Calculated properties

Formula, Symmetry, Theory, Remark, Result
As₄SeS₃Cl₄, "Cm, No. 8", SevenNet-0+D3(BJ) (machine-learned potential), doubtful: it relaxed to a cell whose proportions differ from the given one's by over 8%, formation energy -0.5 eV/atom
Mn₂MoN, "R3m, No. 160", PET-OMat-S (machine-learned potential), -, bulk modulus 217 GPa